Calculated properties

- Sc4Pt3Ga (R-3m): DFT (r2SCAN) number of electrons in occupied 3d states per Sc atom 1.8, E$_{F}$-referenced center of mass of the occupied Sc 3d partial DOS -2.75 eV, number of electrons in occupied 5d states per Pt atom 9.0, E$_{F}$-referenced center of mass of the occupied Pt 5d partial DOS -3.76 eV, number of electrons in occupied 4s states per Ga atom 1.3, E$_{F}$-referenced center of mass of the occupied Ga 4s partial DOS -6.64 eV